Computed values

IrNi (space group P4/nmm) by r²SCAN -> sizes of spin moments (with spin-orbit coupling, Ni) 0.76 μB, sizes of spin moments (with spin-orbit coupling, Ir) 0.24 μB
MnYTeO6 (space group C2/c) by r2SCAN+U -> sizes of spin moments (with spin-orbit coupling, Mn) 3.36 μB
USF (space group P4/nmm) by r²SCAN -> sizes of spin moments (with spin-orbit coupling, U) 2.40 μB, net spin moment (with spin-orbit coupling) 2.84 μB per formula unit
Cu2MnGeTe4 (space group I-42m) by r2SCAN+rVV10 -> sizes of spin moments (with spin-orbit coupling, Mn) 4.31 μB